r2SCAN+rVV10 run on LiTl3U2S6 (C2/m) finished: plasma frequency = 0.47 eV, rms Fermi velocity = 1.22 ×10⁵ m/s, resistivity times mean free path = 290 ×10⁻¹⁶ Ω m², lowest plasma frequency = 0.02 eV, highest plasma frequency = 0.76 eV, resistivity times mean free path along best axis = 118 ×10⁻¹⁶ Ω m²
r2SCAN+rVV10 run on Mg2CdTeSe2 (Cmc2_1) finished: bulk modulus = 47 GPa